DFT results

crystal, space group, theory, mean interband ε″ (800–2500 nm)
magnesium gold germanide (Mg₂Au₈Ge), Immm, r2SCAN, 44